Simulation summary

* monoclinic SnGe3S8 (space group #12): optB88-vdW unit cell volume 507.1 Å³, number of formula units Z 2, volume per atom 21.13 Å³
* monoclinic Ag2ZnCoF6 (space group #14): r2SCAN+U unit cell volume 249.6 Å³, number of atoms in the cell 20
* GaAl3N4 (space group P-43m): r2SCAN cell volume V 85.28 Å³, number of formula units Z 1
* monoclinic Ge7SSe3Te3 (space group #8): PBEsol unit-cell volume (28 atoms) 657.7 Å³
* orthorhombic Ni3Sn (space group #59): MACE-MPA-0 (machine-learned potential) unit-cell volume 103.5 Å³, number of atoms in the cell 8, volume per atom 12.93 Å³
* tetragonal Mg2RhAl4Ge2 (space group #139): r2SCAN unit-cell volume 319.3 Å³, number of formula units Z 2
* monoclinic Ta3Mo (space group #10): EAM (force field) unit cell volume (Z = 1) 69.23 Å³
* tetragonal Ge7Si (space group #115): PBEsol unit-cell volume 180.5 Å³, number of atoms in the cell 8, volume per atom 22.56 Å³
* tetragonal HfPt2 (space group #139): PET-MAD-S 1.6 (machine-learned potential) cell volume (Z = 2) 103.3 Å³
* CaPbSn2O6 (space group Pmm2): r2SCAN volume of the unit cell (Z = 1) 135.0 Å³
* trigonal Ba3Al2Si4 (space group #164): r2SCAN conventional cell volume (9 atoms) 243.7 Å³
* monoclinic Pb4Hg2Se2TeS3 (space group #5): r2SCAN unit-cell volume 704.5 Å³, number of formula units Z 2, volume per atom 29.36 Å³